Calculated properties

* As$_5$Ga$_6$N in P31m: PET-OMAD-S (machine-learned potential) cell volume (Z = 1) 243.6 Å³
* BiCa$_4$ISe$_2$ in I4/mmm: r2SCAN cell volume V (Z = 2) 484.8 Å³
* AsCa$_2$Rh$_3$ in R$\bar{3}$m: HSE12s volume of the conventional unit cell (hexagonal axes, Z = 3) 311.7 Å³
* AuBiCl$_4$ in C2/m: optB88-vdW unit cell volume (12 atoms) 347.1 Å³
* C7H8N4S in P21: MACE-MPA-0+D3(BJ) (machine-learned potential) cell volume 422.7 Å³, number of formula units Z 2
* MoTa$_2$W$_2$ in I4mm: PET-OMAD-S (machine-learned potential) unit cell volume 163.1 Å³, number of formula units Z 2
* Mo$_4$N$_4$Nb in I4/m: r²SCAN+SOC cell volume V (18 atoms) 195.0 Å³
* Bi2CuO4 in I4/mmm: MACE-MPA-0 (machine-learned potential) unit-cell volume (Z = 2) 198.8 Å³, volume per atom 14.20 Å³
* WRu2Zn in P4/mmm: HSE12 cell volume (4 atoms) 56.28 Å³, volume per atom 14.07 Å³
* CdNa$_4$Sn$_2$Zn in C2/m: PBEsol cell volume V 425.4 Å³, number of formula units Z 2
* lithium nickel oxide in C2: r²SCAN+U cell volume V (24 atoms) 200.9 Å³
* Si$_6$TaTiV in Fmm2: HSE06 conventional cell volume 493.7 Å³, number of formula units Z 4, volume per atom 13.71 Å³
* Al$_2$NiTi in I4/mmm: PBEsol (remark: doubtful) unit cell volume 109.8 Å³, number of formula units Z 2
* N$_4$NbTi$_3$ in P$\bar{3}$m1: r2SCAN volume of the unit cell 156.3 Å³, number of atoms in the cell 16
* BiInLa$_2$O$_7$ in P4$_1$22: HSEsol cell volume V 630.1 Å³, number of atoms in the cell 44
* Co2Pd3Ni4 in C2/m: r2SCAN conventional cell volume 219.4 Å³, number of atoms in the cell 18, volume per atom 12.19 Å³
* Ir$_3$Ru$_3$W$_2$ in P$\bar{6}$m2: r2SCAN unit-cell volume (Z = 1) 113.7 Å³, volume per atom 14.21 Å³
* Co$_6$NiRh$_3$Ru$_4$ in Pm: PBEsol unit cell volume 170.4 Å³, number of formula units Z 1
* In$_2$NPSc$_4$Y$_2$ in I4/mmm: HISS conventional cell volume (Z = 2) 436.6 Å³, volume per atom 21.83 Å³
* NbSe2Cl2 in P-1: HSE06+D3 volume of the unit cell (Z = 2) 239.6 Å³, volume per atom 23.96 Å³
* Br$_3$K$_5$O$_2$ in C2/m: r²SCAN+rVV10 unit cell volume (Z = 2) 600.8 Å³
* Al$_{12}$CoNi in P$\bar{1}$: r2SCAN conventional cell volume (Z = 1) 210.9 Å³
* Si in Ia-3: rSCAN unit cell volume 293.7 Å³, number of atoms in the cell 16
* ordered ZnSnAs$_{1.5}$P$_{0.5}$ in C2: r²SCAN+rVV10 cell volume V 388.3 Å³, number of atoms in the cell 16, volume per atom 24.27 Å³
* LaCo3CuC in P6/mmm: r2SCAN unit cell volume (Z = 2) 151.6 Å³
* Ag$_3$PtY$_4$ in Im$\bar{3}$m: PBEsol cell volume (Z = 2) 355.5 Å³, volume per atom 22.22 Å³
* RbMgSbO$_4$·6H$_2$O in Pmn2$_1$: r²SCAN+rVV10 unit-cell volume 506.5 Å³, number of atoms in the cell 50
* CsGeI$_6$Nd in P312: r²SCAN+rVV10 unit-cell volume (Z = 1) 435.5 Å³
* ClLaO$_5$Te$_2$ in P$\bar{1}$: r²SCAN+rVV10 unit cell volume 636.8 Å³, number of formula units Z 4
* Cl$_2$CsF$_6$Re in P2$_1$/c: r2SCAN volume of the unit cell 421.4 Å³, number of atoms in the cell 20
* CeIn2WO8 in Cmmm: r2SCAN unit-cell volume (Z = 2) 314.6 Å³
* CoGe$_3$Pd$_3$Si in Pm: PBEsol conventional cell volume (Z = 1) 117.4 Å³